- In21La4Pd10 (C2/m): r2SCAN E_hull 0.0 meV per atom, cohesive energy per atom 3.71 eV atom⁻¹, density of states at the Fermi level 0.31 per eV per atom, Sommerfeld constant without mass enhancement 25.9 mJ/(mol K²), ρ_calc 8.79 g/cm^3
- PtRhTaZn (I-4m2): PBEsol+DMFT electronic specific-heat coefficient γ 3.188 mJ/(mol K²)
- Br7Cs3Tl2 (I4/mmm): r2SCAN+rVV10 E_hull 33 meV per atom, cohesive energy per atom 2.85 eV atom⁻¹, density of states at the Fermi level 0.18 per eV per atom, Sommerfeld constant without mass enhancement 5.2 mJ/(mol K²), ρ_calc 4.77 g/cm^3, ΔE_f with SOC -1.377 eV atom⁻¹
- NbPS (Immm): r2SCAN E_hull 42 meV per atom, cohesive energy per atom 5.22 eV atom⁻¹, density of states at the Fermi level 0.46 per eV per atom, Sommerfeld constant without mass enhancement 3.27 mJ/(mol K²), ρ_calc 5.28 g/cm^3; vs experiment: density = 5.29 g/cm³ (powder)
- GeHPtPu (P-6m2): r2SCAN E_hull 37 meV per atom, cohesive energy per atom 4.55 eV atom⁻¹, density of states at the Fermi level 0.74 per eV per atom, Sommerfeld constant without mass enhancement 6.96 mJ/(mol K²), ρ_calc 13.33 g/cm^3, ΔE_f with SOC -0.759 eV atom⁻¹
- La2RhSn2 (C2/m): r2SCAN E_hull 46 meV per atom, cohesive energy per atom 4.85 eV atom⁻¹, density of states at the Fermi level 0.44 per eV per atom, Sommerfeld constant without mass enhancement 5.20 mJ/(mol K²), ρ_calc 7.25 g/cm^3, ΔE_f with SOC -0.886 eV atom⁻¹
- Al2PtRh (Cmmm): PBEsol+DMFT electronic specific-heat coefficient γ 3.068 mJ/(mol K²)
- MoSe4Zr (P-6m2): PBEsol+DMFT (remark: doubtful: differences from other cells or methods may come from unequal k-meshes, smearings or other settings) electronic specific-heat coefficient γ 2.760 mJ/(mol K²)
- GaB4P4Sb (I-4): PBEsol lowest zone-centre optic mode frequency (negative when imaginary) 164.9 cm^-1, average ε_∞ 11.17, α_V/3 (300 K) 3.712 10⁻⁶/K, Grüneisen parameter at room temperature 0.736, isobaric heat capacity at room temperature 173.2 J/(mol K), S(298.15 K) 152.6 J/(mol K)
- La3P5Ti (P63/mcm): r2SCAN E_hull 89 meV per atom, cohesive energy per atom 5.15 eV atom⁻¹, density of states at the Fermi level 0.24 per eV per atom, Sommerfeld constant without mass enhancement 5.13 mJ/(mol K²), ρ_calc 5.31 g/cm^3
- BiIrS (P213): r2SCAN heat capacity at constant volume (50 K) 20.4 J/(mol K), heat capacity at constant volume (100 K) 44.1 J/(mol K), heat capacity at constant volume (200 K) 63.3 J/(mol K), heat capacity at constant volume (298 K) 69.3 J/(mol K), heat capacity at constant volume (600 K) 73.2 J/(mol K), heat capacity at constant volume (1000 K) 74.4 J/(mol K)
- Mn23C6 (Fm-3m): r2SCAN E_hull 94 meV per atom, cohesive energy per atom 4.12 eV atom⁻¹, density of states at the Fermi level 0.38 per eV per atom, Sommerfeld constant without mass enhancement 25.8 mJ/(mol K²), ρ_calc 7.34 g/cm^3; vs experiment: density = 7.53 g/cm³ (X-ray density)
- gold monosulfide (AuS) (C2/m): r2SCAN+rVV10 S_vib(50 K) 14.2 J/(mol K), S_vib(100 K) 29.8 J/(mol K), S_vib(200 K) 53.8 J/(mol K), S_vib(298 K) 71.0 J/(mol K), S_vib(600 K) 104.0 J/(mol K), S_vib(1000 K) 129.0 J/(mol K)
- CoPt3 (Pm-3m), -1.5% biaxial strain in the (001) plane: PBEsol+DMFT electronic specific-heat coefficient γ 81.32 mJ/(mol K²)
- PtSe4Sn (Imma): PET-OMAD-S (machine-learned potential) lowest zone-centre optic mode frequency (negative when imaginary) 47.77 cm^-1, α_V/3 (300 K) 3.904 10⁻⁶/K, Grüneisen parameter at room temperature 0.256, isobaric heat capacity at room temperature 142.92 J/(mol K), S(298.15 K) 221.70 J/(mol K)
- Rb2PaIr3O12 (R-3m): r2SCAN E_hull 37 meV per atom, cohesive energy per atom 5.08 eV atom⁻¹, density of states at the Fermi level 0.21 per eV per atom, Sommerfeld constant without mass enhancement 8.8 mJ/(mol K²), ρ_calc 6.93 g/cm^3, ΔE_f with SOC -1.594 eV atom⁻¹
- In3IrLa (Pnma): r2SCAN E_hull 37 meV per atom, cohesive energy per atom 4.24 eV atom⁻¹, density of states at the Fermi level 0.38 per eV per atom, Sommerfeld constant without mass enhancement 4.45 mJ/(mol K²), ρ_calc 9.29 g/cm^3, ΔE_f with SOC -0.587 eV atom⁻¹
- GeLi4PbPt2 (P-4m2): r2SCAN E_hull 5 meV per atom, cohesive energy per atom 3.64 eV atom⁻¹, density of states at the Fermi level 0.34 per eV per atom, Sommerfeld constant without mass enhancement 6.40 mJ/(mol K²), ρ_calc 9.56 g/cm^3, ΔE_f with SOC -0.575 eV atom⁻¹
- BBi3Zr5 (P63/mcm): r2SCAN E_hull 0.0 meV per atom, cohesive energy per atom 5.20 eV atom⁻¹, density of states at the Fermi level 0.32 per eV per atom, Sommerfeld constant without mass enhancement 6.84 mJ/(mol K²), ρ_calc 9.48 g/cm^3, ΔE_f with SOC -0.558 eV atom⁻¹
- Ti2CTe (R3m): r2SCAN E_hull 126 meV per atom, cohesive energy per atom 5.61 eV atom⁻¹, density of states at the Fermi level 0.23 per eV per atom, Sommerfeld constant without mass enhancement 2.16 mJ/(mol K²), ρ_calc 6.47 g/cm^3, ΔE_f with SOC -0.796 eV atom⁻¹
- Cl3CuH4N (P-4m2): r2SCAN+U E_hull 32 meV per atom, density of states at the Fermi level 0.12 per eV per atom, Sommerfeld constant without mass enhancement 2.61 mJ/(mol K²), ρ_calc 2.74 g/cm^3; vs experiment: Cl3CuH4N (P21/c): density = 2.42 g/cm³
- NaCu2(SeO4)2(OH)2 (C2/m): r2SCAN heat capacity at constant volume (50 K) 61 J/(mol K), heat capacity at constant volume (100 K) 136 J/(mol K), heat capacity at constant volume (200 K) 231 J/(mol K), heat capacity at constant volume (298 K) 289 J/(mol K), heat capacity at constant volume (600 K) 366 J/(mol K), heat capacity at constant volume (1000 K) 393 J/(mol K)
- TiC2N6H12F6 (C2/m): r2SCAN+rVV10 S_vib(50 K) 43 J/(mol K), S_vib(100 K) 119 J/(mol K), S_vib(200 K) 256 J/(mol K), S_vib(298 K) 373 J/(mol K), S_vib(600 K) 648 J/(mol K), S_vib(1000 K) 902 J/(mol K)
- Ru3Ni (P63/mmc), at 8 GPa: PBEsol+DMFT electronic specific-heat coefficient γ 13.356 mJ/(mol K²)